Calculated properties

[r2SCAN] TaNb2Ge [I-4]: states at the Fermi level = 0.65 per eV per atom
[r2SCAN] Hf2Ga2Al3 [C2/m]: states at the Fermi level = 0.26 per eV per atom
[r2SCAN] Mg2Ag5Ga4 [Immm]: states at the Fermi level = 0.28 per eV per atom
[r2SCAN] Ba4Ge5Si2 [P2/m]: states at the Fermi level = 0.39 per eV per atom
[r2SCAN] FeGaAl [I4mm]: states at the Fermi level = 0.033 per eV per atom
[r2SCAN] YZn11Al [C2/m]: states at the Fermi level = 0.21 per eV per atom
[r2SCAN] MgVCoRu [F-43m]: states at the Fermi level = 0.19 per eV per atom
[r2SCAN] Ta2Nb2Pd [Fmmm]: states at the Fermi level = 1.06 per eV per atom
[r2SCAN] VMoMnFeAl [R3m]: states at the Fermi level = 0.27 per eV per atom
[r2SCAN+rVV10] Sr5YS6 [C2/m]: states at the Fermi level = 0.20 per eV per atom
[r2SCAN+U] Cu4MnCl6F [F-43m]: states at the Fermi level = 0.67 per eV per atom
[r2SCAN] ThRu2 [Fd-3m]: states at the Fermi level = 1.06 per eV per atom